First-principles data

Compound	Space group	Theory	Magnetic ions' share of the states at the poorer edge of the gap by DMFT, taken as 0 if there is no gap or a wide band sets it [%]
Mo3B2	P4/mbm	r2SCAN+DMFT at 600 K with a fixed double counting	0.00